At the r²SCAN with HSE06 band edges level, a Bi monovacancy (V$_{\mathrm{Bi}}$) in CaBi$_2$O$_4$ (#12) (under the most favorable growth conditions for the defect) shows a midgap formation energy of 2.81 eV.

According to r²SCAN+rVV10 with HSE06 band edges, Ni substituting for In (Ni$_{\mathrm{In}}$) in CdInAsS (#160) (under the most favorable growth conditions for the defect) has a midgap formation energy of 1.76 eV.

At the r²SCAN with HSE06 band edges level, H at an interstitial site (H$_{\mathrm{i}}$) in orthorhombic MgGeN$_2$ (#33) (under the most favorable growth conditions for the defect) shows a midgap formation energy of 1.40 eV.

According to r²SCAN with HSE06 band edges, Al substituting for Si (Al$_{\mathrm{Si}}$) in orthorhombic CaSiN$_2$ (8c site (0.18, 0.23, 0.44), most favorable growth conditions for this defect) (remark: further charges may be stable) has a midgap formation energy of 0.47 eV.

At the r²SCAN with HSE06 band edges level, Sc vacancy in Sc2Se2S (C2/m) (site 2d at 0 0.5 0.5, in the growth that favours it most) (remark: further charges may be stable) shows a midgap formation energy of 1.26 eV.

At the r²SCAN+rVV10 with HSE06 band edges level, Zr substituting for Bi (Zr$_{\mathrm{Bi}}$) in BiSbTe$_3$ (#10) (under the most favorable growth conditions for the defect) (remark: further charges may be stable) shows a midgap formation energy of 0.54 eV.

At the r²SCAN with HSE06 band edges level, a Se monovacancy (V$_{\mathrm{Se}}$) in MgZnSeS (#160) (under the most favorable growth conditions for the defect) shows a midgap formation energy of 2.18 eV.

At the r²SCAN with HSE06 band edges level, H at an interstitial site (H$_{\mathrm{i}}$) in RbTmP$_4$O$_{12}$ (#14) (under the most favorable growth conditions for the defect) shows a midgap formation energy of 1.36 eV.

According to r²SCAN+rVV10 with HSE06 band edges, N substituting for S (N$_{\mathrm{S}}$) in SrSn$_3$S$_4$ (#6) (Wyckoff site 1b, x = 0.82, y = 0.5, z = 0.46, growth conditions minimizing the defect formation energy) has a midgap formation energy of 1.60 eV.

At the r²SCAN with HSE06 band edges level, La substituting for Ca (La$_{\mathrm{Ca}}$) in Sr$_6$CaHf(BO$_3$)$_6$ (#148) (under the most favorable growth conditions for the defect) (remark: further charges may be stable) shows a midgap formation energy of -0.27 eV.

At the r²SCAN with HSE06 band edges level, interstitial H in alpha-Zn2V2O7 (C2/c) (in the growth that favours it most) shows a midgap formation energy of -0.07 eV.

At the r²SCAN with HSE06 band edges level, interstitial H in AgScSe2 (P-3m1) (in the growth that favours it most) shows a midgap formation energy of 2.00 eV.

At the r²SCAN with HSE06 band edges level, an O monovacancy (V$_{\mathrm{O}}$) in titanite (CaTiSiO$_5$) (#15) (Wyckoff site 4e at 0, 0.07, 0.25, growth conditions giving the lowest defect formation energy) (remark: further charges may be stable) shows a midgap formation energy of -2.02 eV.

At the r²SCAN with HSE06 band edges level, Al on Si's site in BaSc2Si3O10 (P21/m) (site 2e at 0.43 0.25 0.01, in the growth that favours it most) (remark: further charges may be stable) shows a midgap formation energy of -0.19 eV.

According to r²SCAN with HSE06 band edges, P on Si's site in Mg2SiSe4 (Pnma) (in the growth that favours it most) (remark: further charges may be stable) has a midgap formation energy of 1.09 eV.

According to r²SCAN+rVV10 with HSE06 band edges, F substituting for Se (F$_{\mathrm{Se}}$) in InSe$_3$ (#1) (Wyckoff position 1a at (0.56, 0.9, 0.86), chemical potentials most favourable to the defect) has a midgap formation energy of 0.91 eV.

At the r²SCAN with HSE06 band edges level, As substituting for Si (As$_{\mathrm{Si}}$) in BaSi$_4$O$_9$ (#188) (6k site at (0.45, 0.03, 0.25), growth conditions most favorable to the defect) shows a midgap formation energy of 1.73 eV.

According to r²SCAN+rVV10 with HSE06 band edges, O substituting for S (O$_{\mathrm{S}}$) in Nb$_2$S$_9$ (#2) (2i site at (0.44, 0.74, 0.89), under the growth conditions most favorable for the defect) (remark: further charges may be stable) has a midgap formation energy of 1.62 eV.

According to r²SCAN with HSE06 band edges, O substituting for P (O$_{\mathrm{P}}$) in chalcopyrite InGaP$_2$ (under the most favorable growth conditions for the defect) (remark: further charges may be stable) has a midgap formation energy of 1.88 eV.

At the r²SCAN with HSE06 band edges level, Li substituting for Be (Li$_{\mathrm{Be}}$) in Cu$_2$BeSnS$_4$ (#121) (under the most favorable growth conditions for the defect) (remark: further charges may be stable) shows a midgap formation energy of 0.28 eV.

According to r²SCAN with HSE06 band edges, O vacancy in Pb2SmAl3O8 (Pn-3m) (site 8e at 0.14 0.14 0.14, in the growth that favours it most) (remark: The perfect crystal gains by a distortion that a defect or a carrier set off in another calculation, so it is probably unstable at 0 K, and these numbers are for the undistorted form) has a midgap formation energy of 1.37 eV.

According to r²SCAN+rVV10 with HSE06 band edges, Ba<sub>Rb</sub> in rubidium hexachloroplatinate (Fm-3m) (growth conditions most conducive to defect formation) (remark: further charges may be stable) has a midgap formation energy of -0.18 eV.

At the r²SCAN with HSE06 band edges level, the O self-interstitial (O$_{\mathrm{i}}$) in wolframite-type MgMoO$_4$ (under the most favorable growth conditions for the defect) shows a midgap formation energy of 3.29 eV.

According to r²SCAN with HSE06 band edges, Sc substituting for Zr (Sc$_{\mathrm{Zr}}$) in Cs$_2$ZrF$_6$ (#164) (under the most favorable growth conditions for the defect) (remark: further charges may be stable) has a midgap formation energy of -0.70 eV.